At the the Wannier-Mott model (on r²SCAN's masses and permittivity) level, Cd3O2Cl2 (P21/c) shows a radius of the exciton by the Wannier-Mott model of 10.4 Å and a binding energy of the exciton by the Wannier-Mott model of 0.167 eV.
According to the Wannier-Mott model (on r²SCAN's masses and permittivity), ScNb₂O₂N₃ (Cmcm) has a radius of the exciton by the Wannier-Mott model of 12.3 Å and a binding energy of the exciton by the Wannier-Mott model of 0.073 eV.
At the the Wannier-Mott model (on r²SCAN's masses and permittivity) level, chalcopyrite CuInTe₂ shows a radius of the exciton by the Wannier-Mott model of 178.1 Å and a binding energy of the exciton by the Wannier-Mott model of 0.003 eV.
According to the Wannier-Mott model (on r²SCAN's masses and permittivity), Nb3As2Se5 (I-43m) has a radius of the exciton by the Wannier-Mott model of 31.6 Å and a binding energy of the exciton by the Wannier-Mott model of 0.012 eV.